r2SCAN run on In3Al2N2As3 (R3m, No. 160) finished: formation energy from the elements = -0.28 eV per atom
HSEsol run on Ba3Bi2TeO9 (P-3c1, No. 165) finished: formation energy from the elements = -2.00 eV per atom
LDA run on Li12Sb3As (Pm-3m) (remark: doubtful: it includes the strain energy of another functional's geometry) finished: formation energy from the elements = -0.72 eV per atom
r2SCAN run on NiAg2Zn5 (I4/mmm) finished: formation energy from the elements = -0.09 eV per atom